half-Heusler niobium iron antimonide | DFT-r2SCAN | bulk modulus B_0: 179 GPa
Pd3Al2 [I4/mmm] | DFT-r2SCAN | bulk modulus B_0: 169 GPa
Li4CuZnGe2 [P-4m2] | r2SCAN+rVV10 | bulk modulus B_0: 63 GPa
Li4(OH)3Cl [P2_1/m] | DFT-r2SCAN | bulk modulus B_0: 24 GPa
Zr4GaSn [P4/mcc] | DFT-r2SCAN | bulk modulus B_0: 110 GPa
NbCo2Al3 [P4/mmm] | DFT-r2SCAN | bulk modulus B_0: 166 GPa
RbCoGaF6 [P-31c] | MACE-MPA-0 (machine-learned potential) | bulk modulus B_0: 32 GPa
ordered WSe1.5S0.5 [P-6m2] | r2SCAN+rVV10 | bulk modulus B_0: 54 GPa